{"formula": "Zr₂TiO₆", "sg": "P-31m, no. 162", "xc": "r2SCAN meta-GGA", "magnetic moment [μ_B/atom]": 0.00}
{"formula": "IrNi₃Cu₂", "sg": "P-3m1, no. 164", "xc": "MVS", "magnetic moment [μ_B/atom]": 0.57}
{"formula": "TaCo₄Ga₃", "sg": "I4/mmm, no. 139", "case": "(100) facet, t_film = 4.1 Å", "xc": "r2SCAN meta-GGA", "magnetic moment [μ_B/atom]": 0.50}
{"formula": "NiTh(BO₃)₂", "sg": "R-3, no. 148", "xc": "r2SCAN+U", "remark": "the magnetic order is undecided", "magnetic moment [μ_B/atom]": 0.00}
{"formula": "CsCl-type TiZn", "xc": "r2SCAN meta-GGA", "magnetic moment [μ_B/atom]": 0.00}
{"formula": "K₅(CN₂)₂(NH₂)", "sg": "Pccn, no. 56", "xc": "r2SCAN+rVV10", "magnetic moment [μ_B/atom]": 0.00}
{"formula": "orthorhombic yttrium orthocobaltite", "xc": "r2SCAN+U", "magnetic moment [μ_B/atom]": 0.00}
{"formula": "MnIr₃", "sg": "P4/mmm, no. 123", "case": "+0.75% isotropic strain within the (110) plane", "xc": "WC", "remark": "not the ground state", "magnetic moment [μ_B/atom]": 0.00}